Computed values

compound  space group  functional  calculated energy band gap [eV]
trigonal actinium sesquioxide (Ac2O3)  P-3m1, no. 164  DFT (r2SCAN)  4.08